| Formula | Symmetry | Method | Remark | Fermi-level limit for hole doping measured upward from the top of the valence band [eV] | n-type pinning energy below the conduction band minimum [eV] |
|---|---|---|---|---|---|
| InCd2AgSe4 | I-42m | r2SCAN+rVV10 with HSE06 band edges | - | 0.49 | -0.14 |
| CdGaSbSe | R3m | r2SCAN+rVV10 with HSE06 band edges | - | -0.32 | -0.28 |
| ScAl3N4 | Cm | r2SCAN with HSE06 band edges | only lower bounds | 0.82 | -0.21 |
| spinel Sc2CdSe4 | - | r2SCAN+rVV10 with HSE06 band edges | - | -0.20 | -0.57 |
| AlGaF6 | R-3 | r2SCAN with HSE06 band edges | only lower bounds | 0.26 | 0.03 |
| double perovskite UMgSr2O6 | - | r2SCAN with HSE06 band edges | only lower bounds | 1.32 | 0.07 |